| Formula | Symmetry | Functional | Number of electrons outside the atoms per formula unit |
|---|---|---|---|
| Ga4Mg4Sr5 | I4/m | DFT (r2SCAN) | 0.19 |